Calculated properties

| Crystal | Symmetry | expt. | Theory | Result |
|---|---|---|---|---|
| alpha-BiB3O6 | - | density 4.9 g/cm³ | DFT (r2SCAN) | ρ 4.93 g/cm³; energy relative to the most stable decomposition products 6 meV per atom; energy of cohesion 6.05 eV atom⁻¹ |
| tetragonal Mg2Ir5GaB2 | P4/mbm, #127 | - | DFT (r2SCAN) | ρ 14.15 g/cm³; energy relative to the most stable decomposition products -88 meV per atom; energy of cohesion 6.01 eV atom⁻¹; density of states at the Fermi energy 0.22 per eV per atom |
| rhombohedral FeCr(BO3)2 | R-3, #148 | - | DFT (r2SCAN) | ρ 4.26 g/cm³; energy relative to the most stable decomposition products -1 meV per atom; energy of cohesion 6.08 eV atom⁻¹ |
| triclinic Na6Si2O7 | P1, #1 | - | DFT (r2SCAN) | ρ 2.48 g/cm³; energy relative to the most stable decomposition products 28 meV per atom; energy of cohesion 4.74 eV atom⁻¹ |
| Cr2MnSi6 | Immm | - | DFT (PBE) | ρ 5.09 g/cm³; energy of cohesion 4.74 eV atom⁻¹; density of states at the Fermi energy 0.06 per eV per atom |
| Nb4PdSn2Si | I4/mcm | - | DFT (r2SCAN) | ρ 8.69 g/cm³; energy relative to the most stable decomposition products 31 meV per atom; energy of cohesion 5.57 eV atom⁻¹; density of states at the Fermi energy 0.51 per eV per atom |
| Ca2La3Fe3O12 | P1 | - | DFT (r2SCAN) | ρ 5.73 g/cm³; energy relative to the most stable decomposition products 7 meV per atom; energy of cohesion 5.95 eV atom⁻¹ |
| cubic Gd4Ir3 | I-43d, #220 | - | DFT (PBE) | ρ 12.32 g/cm³; energy relative to the most stable decomposition products 39 meV per atom; energy of cohesion 5.95 eV atom⁻¹; density of states at the Fermi energy 0.50 per eV per atom |